At the DFT-HSE06 level, L21 Co<sub>2</sub>SnTi shows a total spin moment per formula unit of 2.02 μB.